Computed values

## Sr2Cu6P3 (space group #189)
r2SCAN results
wavelength of the reflectance dip: 520 nm
dip reflectivity R_dip: 35 %

## PdAlTe2 (space group #160)
r²SCAN+rVV10 results
wavelength of the reflectance dip: 570 nm
dip reflectivity R_dip: 21 %